{"compound": "a-(La2O3)0.237(ZrO2)0.473(Y2O3)0.153(Ta2O5)0.137", "method": "r²SCAN+rVV10", "remark": "a learned potential made the glass", "site-averaged La Born charge [e]": 4.25, "site-averaged O Born charge [e]": -2.52, "site-averaged Ta Born charge [e]": 5.62, "site-averaged Y Born charge [e]": 3.86, "site-averaged Zr Born charge [e]": 4.92}
{"compound": "a-(ZnO)0.8(GeO2)0.2", "method": "r²SCAN+rVV10", "remark": "a learned potential made the glass", "site-averaged Ge Born charge [e]": 3.24, "site-averaged O Born charge [e]": -1.95, "site-averaged Zn Born charge [e]": 2.10}
{"compound": "a-(ZrO2)0.543(HfO2)0.309(Lu2O3)0.064(TiO2)0.085", "method": "r²SCAN+rVV10", "remark": "a learned potential made the glass", "site-averaged Hf Born charge [e]": 5.01, "site-averaged Lu Born charge [e]": 3.81, "site-averaged O Born charge [e]": -2.54, "site-averaged Ti Born charge [e]": 4.83, "site-averaged Zr Born charge [e]": 5.18}
{"compound": "a-(ZrO2)0.639(La2O3)0.183(HfO2)0.178", "method": "r²SCAN+rVV10", "remark": "a learned potential made the glass", "site-averaged Hf Born charge [e]": 4.97, "site-averaged La Born charge [e]": 4.26, "site-averaged O Born charge [e]": -2.59, "site-averaged Zr Born charge [e]": 5.02}
{"compound": "amorphous As40In9Se51", "method": "r²SCAN+rVV10", "remark": "a learned potential made the glass", "site-averaged As Born charge [e]": 1.22, "site-averaged In Born charge [e]": 3.08, "site-averaged Se Born charge [e]": -1.51}
{"compound": "a-(HfO2)0.742(La2O3)0.258", "method": "r²SCAN+rVV10", "remark": "a learned potential made the glass", "site-averaged Hf Born charge [e]": 4.83, "site-averaged La Born charge [e]": 4.21, "site-averaged O Born charge [e]": -2.55}
{"compound": "a-ZnO–Ga2O3–In2O3 (88.3 mol% ZnO, 7.3 mol% Ga2O3, 4.5 mol% In2O3)", "method": "r²SCAN+rVV10", "remark": "a learned potential made the glass", "site-averaged Ga Born charge [e]": 2.84, "site-averaged In Born charge [e]": 3.09, "site-averaged O Born charge [e]": -2.05, "site-averaged Zn Born charge [e]": 2.09}
{"compound": "amorphous Zr60Y40 oxide", "method": "r²SCAN+rVV10", "remark": "a learned potential made the glass", "site-averaged O Born charge [e]": -2.52, "site-averaged Y Born charge [e]": 3.88, "site-averaged Zr Born charge [e]": 4.97}
{"compound": "a-(Y2O3)0.242(HfO2)0.385(ZrO2)0.373", "method": "r²SCAN+rVV10", "remark": "a learned potential made the glass", "site-averaged Hf Born charge [e]": 4.82, "site-averaged O Born charge [e]": -2.51, "site-averaged Y Born charge [e]": 3.87, "site-averaged Zr Born charge [e]": 5.06}
{"compound": "a-(Ga2O3)0.492(In2O3)0.121(ZnO)0.21(SiO2)0.177", "method": "r²SCAN+rVV10", "remark": "a learned potential made the glass", "site-averaged Ga Born charge [e]": 2.91, "site-averaged In Born charge [e]": 3.18, "site-averaged O Born charge [e]": -1.94, "site-averaged Si Born charge [e]": 3.23, "site-averaged Zn Born charge [e]": 2.12}
{"compound": "a-Si0.7Al0.16Zr0.14ON0.613", "method": "r²SCAN+rVV10", "remark": "a learned potential made the glass", "site-averaged Al Born charge [e]": 2.84, "site-averaged N Born charge [e]": -2.31, "site-averaged O Born charge [e]": -1.95, "site-averaged Si Born charge [e]": 3.30, "site-averaged Zr Born charge [e]": 4.41}
{"compound": "a-(Al2O3)0.408(ZrO2)0.333(K2O)0.142(B2O3)0.117", "method": "r²SCAN+rVV10", "remark": "a learned potential made the glass", "site-averaged Al Born charge [e]": 2.67, "site-averaged B Born charge [e]": 2.16, "site-averaged K Born charge [e]": 1.23, "site-averaged O Born charge [e]": -1.89, "site-averaged Zr Born charge [e]": 4.35}